Calculated properties

| compound | space group | functional | result |
|---|---|---|---|
| orthorhombic Au2ZnRh2Y3 | Ama2, No. 40 | PET-MAD-S 1.6 (machine-learned potential) | unit cell volume 657.9 Å³; number of atoms in the cell 32 |
| orthorhombic NiPdGeSi | Pmn21, No. 31 | revPBE | unit cell volume (Z = 2) 117.5 Å³ |
| trigonal Al2Cd2S5 | P-3m1, No. 164 | r2SCAN | unit cell volume (Z = 1) 194.4 Å³; volume per atom 21.60 Å³ |
| rutile PtO2 | - | PBE | unit cell volume 67.61 Å³; number of atoms in the cell 6 |
| orthorhombic Ru2Mn2ScLuGe4 | C222, No. 21 | r2SCAN | unit cell volume (20 atoms) 333.3 Å³ |
| LaCuIn3 | Fmm2 | r2SCAN | unit cell volume 478.6 Å³; number of formula units Z 4 |
| trigonal Mn2HfBa3O9 | P-3m1, No. 164 | PBEsol | unit cell volume (15 atoms) 185.1 Å³; volume per atom 12.34 Å³ |
| tetragonal NiPd2Fe | I4/mmm, No. 139 | r2SCAN | unit cell volume 106.4 Å³; number of formula units Z 2 |
| tetragonal ScSbSe | P4/nmm, No. 129 | rSCAN | unit cell volume (Z = 2) 146.4 Å³; volume per atom 24.40 Å³ |
| monoclinic Hf2LiS4 | C2/m, No. 12 | r2SCAN | unit cell volume (14 atoms) 281.4 Å³ |
| tetragonal Sn2Pd4La | I4/mcm, No. 140 | r2SCAN | unit cell volume 560.3 Å³; number of formula units Z 4 |
| orthorhombic GaBeAsTe | I212121, No. 24 | r2SCAN+rVV10 | unit cell volume (Z = 4) 359.7 Å³ |
| spinel Sc2MgSe4 | - | r2SCAN+rVV10 | unit cell volume 1381 Å³; number of atoms in the cell 56 |
| orthorhombic MoS3 | Imma, No. 74 | HISS | unit cell volume (Z = 4) 300.0 Å³; volume per atom 18.75 Å³ |
| monoclinic MoSeTe | C2/m, No. 12 | rVV10 | unit cell volume (12 atoms) 290.5 Å³ |
| tetragonal ZnAg2Sc3 | P4/mmm, No. 123 | HSE06 | unit cell volume (6 atoms) 118.5 Å³; volume per atom 19.76 Å³ |